{"compound": "Ti3B2O", "space_group": "C2/m", "method": "r2SCAN+D3(BJ)-ATM", "unit cell volume [Å³]": 256.4, "number of formula units Z": 4}
{"compound": "CuCo5", "space_group": "C2/m", "method": "PBEsol", "volume of the conventional unit cell (12 atoms) [Å³]": 126.2, "volume per atom [Å³]": 10.52}